## V2MoTe6 in C2/m
r²SCAN+rVV10 results
number of electrons in occupied 5p states per Te atom: 4.2
occupied Te 5p band centre relative to E_F: -3.06 eV

## Li5Hg3 in Cmmm, no. 65
r2SCAN results
number of electrons in occupied 5d states per Hg atom: 10
occupied Hg 5d band centre relative to E_F: -7.59 eV

## Zr2NiPt in Amm2, no. 38
r2SCAN results
number of electrons in occupied 4d states per Zr atom: 3.0
occupied Zr 4d band centre relative to E_F: -2.47 eV
number of electrons in occupied 3d states per Ni atom: 8.8
occupied Ni 3d band centre relative to E_F: -2.17 eV
number of electrons in occupied 5d states per Pt atom: 8.8
occupied Pt 5d band centre relative to E_F: -4.39 eV

## La4RhGe in C2/c, no. 15
r2SCAN results
number of electrons in occupied 5d states per La atom: 2.2
occupied La 5d band centre relative to E_F: -1.59 eV
number of electrons in occupied 4f states per La atom: 0.2
occupied La 4f band centre relative to E_F: -1.48 eV
number of electrons in occupied 4d states per Rh atom: 8.2
occupied Rh 4d band centre relative to E_F: -2.77 eV

## NiTi4O4(PO4)4 in P21/c, no. 14
r²SCAN+U results
number of electrons in occupied 2p states per O atom: 4.9
occupied O 2p band centre relative to the VBM: -2.85 eV

## Ta2Rh4Zn3 in C2/m, no. 12
r2SCAN results
number of electrons in occupied 5d states per Ta atom: 4.0
occupied Ta 5d band centre relative to E_F: -3.23 eV
number of electrons in occupied 4d states per Rh atom: 8.4
occupied Rh 4d band centre relative to E_F: -3.05 eV
number of electrons in occupied 3d states per Zn atom: 9.9
occupied Zn 3d band centre relative to E_F: -7.50 eV

## La2Pd3Cu in Pmm2
r2SCAN results
number of electrons in occupied 5d states per La atom: 2.0
occupied La 5d band centre relative to E_F: -2.52 eV
number of electrons in occupied 4f states per La atom: 0.2
occupied La 4f band centre relative to E_F: -2.25 eV
number of electrons in occupied 4d states per Pd atom: 9.3
occupied Pd 4d band centre relative to E_F: -3.00 eV

## Y4Cu3Sb8 in I-42m, no. 121
r2SCAN results
number of electrons in occupied 5p states per Sb atom: 3.6
occupied Sb 5p band centre relative to E_F: -3.07 eV

## Ca2BiO4 in Pbam
r2SCAN results
number of electrons in occupied 6s states per Bi atom: 1.4
occupied Bi 6s band centre relative to E_F: -9.35 eV
number of electrons in occupied 6p states per Bi atom: 1.2
occupied Bi 6p band centre relative to E_F: -5.11 eV
number of electrons in occupied 2p states per O atom: 5.2
occupied O 2p band centre relative to E_F: -3.36 eV

## ScFeCoP2 in I-4m2, no. 119
r2SCAN results
number of electrons in occupied 3d states per Sc atom: 2.0
occupied Sc 3d band centre relative to E_F: -2.99 eV
number of electrons in occupied 3d states per Fe atom: 7.1
occupied Fe 3d band centre relative to E_F: -2.28 eV
number of electrons in occupied 3d states per Co atom: 8.0
occupied Co 3d band centre relative to E_F: -2.62 eV

## NiRuSb4 in P2/m
r2SCAN results
number of electrons in occupied 5p states per Sb atom: 3.3
occupied Sb 5p band centre relative to E_F: -3.49 eV

## C8H7Br2NO in P21/c
r²SCAN+rVV10 results
number of electrons in occupied 2p states per C atom: 2.6
occupied C 2p band centre relative to the VBM: -5.64 eV
number of electrons in occupied 1s states per H atom: 0.6
occupied H 1s band centre relative to the VBM: -6.50 eV
number of electrons in occupied 2p states per O atom: 4.6
occupied O 2p band centre relative to the VBM: -4.19 eV

## Zr2Fe5B4 in Fmmm, no. 69
r2SCAN results
number of electrons in occupied 4d states per Zr atom: 3.0
occupied Zr 4d band centre relative to E_F: -2.70 eV
number of electrons in occupied 3d states per Fe atom: 6.8
occupied Fe 3d band centre relative to E_F: -2.70 eV
number of electrons in occupied 2p states per B atom: 2.7
occupied B 2p band centre relative to E_F: -3.80 eV

## YInMo2O8 in P-3m1, no. 164
r²SCAN+U results
number of electrons in occupied 4d states per Mo atom: 3.4
occupied Mo 4d band centre relative to the VBM: -4.38 eV
number of electrons in occupied 2p states per O atom: 4.8
occupied O 2p band centre relative to the VBM: -2.72 eV

## germanium monoxide in I4/m, no. 87
r²SCAN+rVV10 results
number of electrons in occupied 4s states per Ge atom: 1.5
occupied Ge 4s band centre relative to the VBM: -5.56 eV
number of electrons in occupied 4p states per Ge atom: 1.4
occupied Ge 4p band centre relative to the VBM: -3.79 eV
number of electrons in occupied 2p states per O atom: 4.9
occupied O 2p band centre relative to the VBM: -5.01 eV

## Sc3Ru3As2P in P-62m
r2SCAN results
number of electrons in occupied 4p states per As atom: 3.9
occupied As 4p band centre relative to E_F: -4.30 eV
number of electrons in occupied 3p states per P atom: 3.4
occupied P 3p band centre relative to E_F: -5.60 eV

## Pb4Cu(SO4)2(OH)6 in P-1, no. 2
r²SCAN+U results
number of electrons in occupied 6s states per Pb atom: 1.9
occupied Pb 6s band centre relative to the VBM: -5.05 eV
number of electrons in occupied 6p states per Pb atom: 0.9
occupied Pb 6p band centre relative to the VBM: -3.03 eV
number of electrons in occupied 3d states per Cu atom: 9.2
occupied Cu 3d band centre relative to the VBM: -2.95 eV

## AcBeH5 in R-3c
r2SCAN results
number of electrons in occupied 6d states per Ac atom: 1.7
occupied Ac 6d band centre relative to the VBM: -3.04 eV
number of electrons in occupied 5f states per Ac atom: 0.5
occupied Ac 5f band centre relative to the VBM: -2.00 eV
number of electrons in occupied 1s states per H atom: 1.0
occupied H 1s band centre relative to the VBM: -2.90 eV

## ordered K0.5Li0.5InBr4 in I-4m2, no. 119
r²SCAN+rVV10 results
number of electrons in occupied 3p states per K atom: 6.0
occupied K 3p band centre relative to the VBM: -11.54 eV
number of electrons in occupied 5s states per In atom: 0.9
occupied In 5s band centre relative to the VBM: -5.55 eV
number of electrons in occupied 5p states per In atom: 1.4
number of electrons in occupied 4p states per Br atom: 5.4

## SmMn(SeO3)2Cl in P-1, no. 2
r²SCAN+U results
number of electrons in occupied 3p states per Cl atom: 5.6
occupied Cl 3p band centre relative to the VBM: -2.30 eV
number of electrons in occupied 2p states per O atom: 4.9
occupied O 2p band centre relative to the VBM: -3.38 eV

## Y4AgAu2 in R-3m, no. 166
r2SCAN results
number of electrons in occupied 4d states per Y atom: 2.1
occupied Y 4d band centre relative to E_F: -2.04 eV
number of electrons in occupied 4d states per Ag atom: 9.7
occupied Ag 4d band centre relative to E_F: -5.33 eV
number of electrons in occupied 5d states per Au atom: 9.5
occupied Au 5d band centre relative to E_F: -5.22 eV

## Sc4Ru3Pt in R-3m, no. 166
r2SCAN results
number of electrons in occupied 3d states per Sc atom: 1.8
occupied Sc 3d band centre relative to E_F: -2.01 eV
number of electrons in occupied 4d states per Ru atom: 7.6
occupied Ru 4d band centre relative to E_F: -1.72 eV
number of electrons in occupied 5d states per Pt atom: 8.9
occupied Pt 5d band centre relative to E_F: -3.78 eV

## RuPd7Pt4 in P-3m1, no. 164
r2SCAN results
number of electrons in occupied 4d states per Ru atom: 7.1
occupied Ru 4d band centre relative to E_F: -2.84 eV
number of electrons in occupied 4d states per Pd atom: 9.2
occupied Pd 4d band centre relative to E_F: -2.76 eV
number of electrons in occupied 5d states per Pt atom: 8.9
occupied Pt 5d band centre relative to E_F: -3.26 eV

## Sc3Ni8Cu in R3m
r2SCAN results
number of electrons in occupied 3d states per Sc atom: 2.0
occupied Sc 3d band centre relative to E_F: -2.40 eV
number of electrons in occupied 3d states per Ni atom: 8.9
occupied Ni 3d band centre relative to E_F: -2.01 eV
number of electrons in occupied 3d states per Cu atom: 9.7
occupied Cu 3d band centre relative to E_F: -2.72 eV

## RbKPdS2 in Imm2
r²SCAN+rVV10 results
number of electrons in occupied 4p states per Rb atom: 6.0
occupied Rb 4p band centre relative to the VBM: -10.88 eV
number of electrons in occupied 3p states per K atom: 6.0
occupied K 3p band centre relative to the VBM: -13.98 eV
number of electrons in occupied 4d states per Pd atom: 8.9
occupied Pd 4d band centre relative to the VBM: -2.40 eV

## La4AuAl12 in Im-3m
r2SCAN results
number of electrons in occupied 3p states per Al atom: 2.0
occupied Al 3p band centre relative to E_F: -3.13 eV

## TaMnRhGa in F-43m, no. 216
r2SCAN results
number of electrons in occupied 5d states per Ta atom: 3.8
occupied Ta 5d band centre relative to the VBM: -3.47 eV
number of electrons in occupied 3d states per Mn atom: 6.1
occupied Mn 3d band centre relative to the VBM: -1.55 eV
number of electrons in occupied 4d states per Rh atom: 8.2
occupied Rh 4d band centre relative to the VBM: -4.05 eV

## NaLiRuF6 in C2/c, no. 15
r2SCAN results
number of electrons in occupied 4d states per Ru atom: 5.6
occupied Ru 4d band centre relative to the VBM: -4.09 eV
number of electrons in occupied 2p states per F atom: 5.6
occupied F 2p band centre relative to the VBM: -4.82 eV

## CuGaZrS3 in Cmcm, no. 63
r2SCAN results
number of electrons in occupied 3d states per Cu atom: 9.6
occupied Cu 3d band centre relative to the VBM: -2.69 eV
number of electrons in occupied 4s states per Ga atom: 1.9
occupied Ga 4s band centre relative to the VBM: -3.99 eV
number of electrons in occupied 4p states per Ga atom: 1.0
number of electrons in occupied 4d states per Zr atom: 2.7

## Gd2HfN3 in P-3m1, no. 164
r2SCAN results
number of electrons in occupied 5d states per Gd atom: 1.6
occupied Gd 5d band centre relative to E_F: -3.55 eV
number of electrons in occupied 4f states per Gd atom: 7.1
occupied Gd 4f band centre relative to E_F: -4.79 eV
number of electrons in occupied 5d states per Hf atom: 2.1
occupied Hf 5d band centre relative to E_F: -4.44 eV

## Cu2MnGe in P4/mmm, no. 123
r2SCAN results
number of electrons in occupied 4p states per Ge atom: 3.4
occupied Ge 4p band centre relative to E_F: -4.10 eV

## InVO4 in C2/m
r2SCAN results
number of electrons in occupied 5s states per In atom: 0.5
occupied In 5s band centre relative to the VBM: -5.37 eV
number of electrons in occupied 5p states per In atom: 0.6
occupied In 5p band centre relative to the VBM: -3.69 eV
number of electrons in occupied 3d states per V atom: 2.9
occupied V 3d band centre relative to the VBM: -3.58 eV